r2SCAN meta-GGA run on CuAg4 (C2/m) finished: real dielectric function ε1(633 nm) = -16, imaginary relative permittivity (2nk) at 633 nm = 2.0
r2SCAN meta-GGA run on IrYSi3 (I4mm) finished: real dielectric function ε1(633 nm) = 0.70, imaginary relative permittivity (2nk) at 633 nm = 25
r2SCAN meta-GGA run on RuHf6Si2 (P-62m) finished: real dielectric function ε1(633 nm) = -0.52, imaginary relative permittivity (2nk) at 633 nm = 20
r2SCAN meta-GGA run on Ti2Rh3Ga (P-3m1) finished: real dielectric function ε1(633 nm) = 9.8, imaginary relative permittivity (2nk) at 633 nm = 17
r2SCAN meta-GGA run on Ni5GaBi (P4/mmm) finished: real dielectric function ε1(633 nm) = -12, imaginary relative permittivity (2nk) at 633 nm = 20
r2SCAN meta-GGA run on PdNb3 (Cmmm) finished: real dielectric function ε1(633 nm) = -13, imaginary relative permittivity (2nk) at 633 nm = 29
r2SCAN meta-GGA run on WNbTa6 (Cmmm) finished: real dielectric function ε1(633 nm) = -1.8, imaginary relative permittivity (2nk) at 633 nm = 10
r2SCAN meta-GGA run on ordered Mg1.5Zn0.5Au (P4/mmm) finished: real dielectric function ε1(633 nm) = -32, imaginary relative permittivity (2nk) at 633 nm = 12